Computed values

According to the Boltzmann equation for a metal (on r2SCAN's electron-phonon coupling, with PBEsol's spin-orbit correction), HfTaSe [P4/nmm] (spin-orbit: if heavy) (remark: relaxed again to a c axis 6% longer than its try's) has a phonon-limited electrical resistivity at 300 K (r2SCAN, including any spin-orbit correction) of 68.90 micro-ohm cm and an electron MFP at 300 K (r²SCAN, incl. SOC correction if any) of 3.5 nm.

At the PET-OMat-S+D3(BJ) (machine-learned potential) level, Ga8Te5Se3 [Pm] (Pm-type order, 36% pairs of dissimilar atoms) shows a lowest zone-center optical phonon frequency (negative if imaginary) of 17.98 1/cm.

At the DFT (r2SCAN) level, TiRu5Al4 [P4/mmm] (under 5 GPa pressure) shows a lattice parameter along the a axis of 2.988 angstrom, a c lattice constant of 14.83 angstrom, a mass density of 8.291 g/cm3 and a ⟨dNN⟩ of 2.577 angstrom.

According to DFT (r2SCAN), ZrF4 (zirconium fluoride) [P-1] has an electron band mass of 2.00 m0.

According to r2SCAN shifted to the HSE06 gap + spin-orbit coupling, Na2BiScS4 [P2/m] has a refractive index at 589 nm approximately along c* of 2.60, a b-axis refractive index at 589 nm of 2.97 and a 589 nm refractive index along an indicatrix axis inclined at 4° to a of 3.08.

According to r2SCAN+rVV10, C10H13N3O [P-1] has a nearest-neighbour H–N distance of 1.02 angstrom, a nearest-neighbour C–H distance of 1.09 angstrom, a nearest-neighbour C–N distance of 1.16 angstrom, a nearest-neighbour C–O distance of 1.35 angstrom and a shortest C–C distance of 1.39 angstrom.

According to r2SCAN+rVV10, CeMgCl6 [C2/m] has a nearest-neighbour Mg–Cl distance of 2.49 angstrom and a nearest-neighbour Ce–Cl distance of 2.61 angstrom.

At the DFT-PBEsol level, Pb3SnS2Se2 [Pmm2] shows a lowest zone-center optical phonon frequency (negative if imaginary) of -92.01 1/cm.